Computed values

With PBE+D3(BJ), we obtain for hexagonal GaAs (gallium arsenide) (P6₃/mmc) a conventional cell volume of 75.99 Å³ and a number of atoms in the cell of 4.
With LDA, we obtain for Mn₃ZnN antiperovskite a conventional cell volume (Z = 1) of 50.59 Å³ and a volume per atom of 10.12 Å³.
With r2SCAN, we obtain for orthorhombic GaInSb₂Te₆ (Imm2) a volume of the unit cell of 610.6 Å³, a number of atoms in the cell of 20 and a volume per atom of 30.53 Å³.
With r2SCAN, we obtain for TiNbCo2Cu (Cmmm) a unit-cell volume of 268.9 Å³ and a number of formula units Z of 4.
Calculations on hexagonal Zr₂TaB₆ (P6/mmm) with SevenNet-0 (machine-learned potential) yield a conventional cell volume of 89.04 Å³ and a number of formula units Z of 1.
With PET-OMAD-S (machine-learned potential), we obtain for hexagonal AgSn (P6₃/mmc) a cell volume V (Z = 2) of 89.94 Å³.
With r2SCAN+D3(BJ), we obtain for tetragonal Ti₄RhIn (P4/mmm) a cell volume V (6 atoms) of 99.33 Å³.
With r2SCAN+rVV10, we obtain for cubic Os₂TaAl (Fm3̄m) a cell volume of 235.4 Å³ and a number of atoms in the cell of 16.
With PBE, we obtain for In2PSb (P3m1) a cell volume (4 atoms) of 125.1 Å³.
Calculations on tetragonal TaAg₂Cu (P4/mmm) with EAM (force field) (remark: doubtful: it relaxed to a cell whose proportions differ from the given one's by over 8%) yield a unit cell volume (4 atoms) of 64.71 Å³ and a volume per atom of 16.18 Å³.
Calculations on monoclinic Zr₄Ir₄Si₃Ge (Pm) with r2SCAN yield a unit cell volume of 194.7 Å³ and a number of formula units Z of 1.
Calculations on HfZrAl5Si (Imm2) with r2SCAN yield a volume of the conventional unit cell (Z = 2) of 266.4 Å³ and a volume per atom of 16.65 Å³.